DFT results

Compound & Symmetry & System & Theory & Remark & Result \\
\hline
Ti₂CuPd₅ & No. 139 & (001)-plane biaxial strain: -1.2% & DFT (PBEsol) & - & lowest zone-centre optic mode frequency (negative when imaginary) 85.89 cm-1 \\
Se & No. 12 & 4 GPa & r2SCAN+D3(BJ) & - & lowest zone-centre optic mode frequency (negative when imaginary) -120.7 cm-1 \\
ScRh3B2 & P6/mmm & +1.5% shear strain between [0001] and [1-100] & hybrid DFT (HSE06) & - & lowest zone-centre optic mode frequency (negative when imaginary) -26.86 cm-1 \\
SrSiO₃ & No. 19 & - & SevenNet-0+D3(BJ) (machine-learned potential) & - & lowest zone-centre optic mode frequency (negative when imaginary) 48.08 cm-1 \\
BSi₂P & No. 122 & 2 GPa & PET-MAD-S 1.6 (machine-learned potential) & - & lowest zone-centre optic mode frequency (negative when imaginary) 212.9 cm-1 \\
CsLiS & No. 194 & - & PET-OMAD-S (machine-learned potential) & - & lowest zone-centre optic mode frequency (negative when imaginary) 45.40 cm-1 \\
LiScI4 & P2/m & - & rVV10 & - & lowest zone-centre optic mode frequency (negative when imaginary) 49.02 cm-1 \\
MgHgZn₃S₃Te₂ & No. 8 & - & DFT (PBEsol) & - & lowest zone-centre optic mode frequency (negative when imaginary) 26.27 cm-1 \\
BaMg₂As₂O₈ & No. 148 & 4.5 GPa & DFT (r2SCAN) & - & lowest zone-centre optic mode frequency (negative when imaginary) 103.8 cm-1; average ε_∞ 3.092; mean long-wavelength refractive index 1.758; refractive index difference n_e − n_o -0.019 \\
Li₂GaScO₄ & No. 82 & keeping the Li₂GaAlO₄ lattice & hybrid DFT (HSE06) & - & lowest zone-centre optic mode frequency (negative when imaginary) 221.3 cm-1 \\
Ba4BiSbO8 & Cmmm & - & r2SCAN+D3(BJ) & - & lowest zone-centre optic mode frequency (negative when imaginary) -83.46 cm-1; average ε_∞ 4.453; mean long-wavelength refractive index 2.110 \\
Ti₃W₂Ru & No. 123 & - & DFT (PBEsol) & - & lowest zone-centre optic mode frequency (negative when imaginary) 82.18 cm-1; phonon-limited basal-plane resistivity at 300 K 16.71 μΩ-cm; c-axis ρ_e-ph at 300 K 30.96 μΩ-cm; electron-phonon coupling constant λ 0.785; electronic MFP λ_e (T = 300 K) 3.716 nm \\
SrTe & No. 194 & - & DFT (r2SCAN) & - & lowest zone-centre optic mode frequency (negative when imaginary) 79.62 cm-1 \\
Nb₂S & No. 129 & - & BEEF-vdW & - & lowest zone-centre optic mode frequency (negative when imaginary) 66.61 cm-1 \\
In₂PtAg & No. 123 & - & SevenNet-l3i5 (machine-learned potential) & doubtful: it relaxed to a cell whose proportions differ from the given one's by over 8% & lowest zone-centre optic mode frequency (negative when imaginary) -29.18 cm-1 \\
FeCo3Pd3 & R3m & - & EAM (force field) & - & lowest zone-centre optic mode frequency (negative when imaginary) 46.74 cm-1 \\
Cu6MgAl & Fm-3m & on the lattice of Pt6MgAl & PET-OMat-S (machine-learned potential) & - & lowest zone-centre optic mode frequency (negative when imaginary) 66.94 cm-1 \\
Ta₄CuIrAl₄ & No. 38 & - & DFT (r2SCAN) & - & lowest zone-centre optic mode frequency (negative when imaginary) 88.59 cm-1 \\
MoWB & No. 63 & - & hybrid DFT (HSE06) & - & lowest zone-centre optic mode frequency (negative when imaginary) 142.6 cm-1 \\
Rb₂ZnCl₄ & No. 139 & - & vdW-DF-cx & - & lowest zone-centre optic mode frequency (negative when imaginary) 49.12 cm-1 \\
Ba₂Pb₂P₂O & No. 139 & - & hybrid DFT (HSE06) & - & lowest zone-centre optic mode frequency (negative when imaginary) -127.8 cm-1 \\
InGa₃N₄ & No. 6 & - & DFT (PBEsol) & - & lowest zone-centre optic mode frequency (negative when imaginary) 102.5 cm-1 \\
PdSe2 & Pa-3 & - & DFT (r2SCAN) & - & lowest zone-centre optic mode frequency (negative when imaginary) 68.98 cm-1 \\
MgZr4Cu & P4/mmm & - & EAM (force field) & - & lowest zone-centre optic mode frequency (negative when imaginary) 77.97 cm-1 \\